Q: What does DFT-r2SCAN give for Sc$_3$Hf$_4$N$_8$ [#12]?
A: The plasma energy ħω_p (r2SCAN) is 3.91 eV, the electrical resistivity of a square nanowire 8 nm wide at 300 K (r2SCAN) is 38.1 μΩ-cm, the Ziman resistivity ρ$_e$-ph at T = 77 K (r²SCAN) is 1.74 μΩ-cm, the r2SCAN Drude scattering time τ at 300 K is 14.8 fs, the phonon-limited temperature coefficient of resistivity α (300 K) is 0.475 % per K and the r2SCAN electrical resistivity anisotropy ratio (max/min) is 1.05.